DFT results

At the DFT-r2SCAN level, the (110) surface of Mg2Ir5GeB2 (P4/mbm) shows an E_ads of CO (r2SCAN) of -1.763 eV.